Compound; Symmetry; System; Functional; Energy relative to the unstrained structure [meV atom⁻¹]; Uniaxial stress (tension positive) [GPa]
trigonal MgCd3Hg2S6; P3m1; uniaxially strained by +0.8% along [11-20]; r²SCAN; 0.237; 0.376
tetragonal Pt2CoAl3; P4/mmm; uniaxially strained by -0.75% along [110]; PET-OMAD-S (machine-learned potential); 0.429; -1.324